Simulation summary

Task: estimate the MN15-L result for Ti₂V₂C₃ [R3m] (+2% biaxial strain parallel to (0001), zero out-of-plane strain).
Answer: near-Fermi-level density of states (DOS, window half-width ≈ 0.2 eV) 0.412 states/eV per atom

Task: estimate the mBEEF result for Pd₄CuIn₅ [P3m1].
Answer: near-Fermi-level density of states (DOS, window half-width ≈ 0.2 eV) 0.417 states/eV per atom

Q: What does rev-vdW-DF2 give for Sc₄AsP₂Te [Cmmm]?
A: The near-Fermi-level density of states (DOS, window half-width ≈ 0.2 eV) is 0.269 states/eV per atom.

Task: estimate the r2SCAN result for TiNiZn₅ [P4/mmm].
Answer: near-Fermi-level density of states (DOS, window half-width ≈ 0.2 eV) 0.431 states/eV per atom